[r2SCAN meta-GGA] olivine-type Al2BeO4 (remark: without LO-TO splitting): top zone-centre optical mode = 974 cm⁻¹
[HSE06 hybrid DFT] BAl2As2Sb (Pm) (remark: without LO-TO splitting): top zone-centre optical mode = 603 cm⁻¹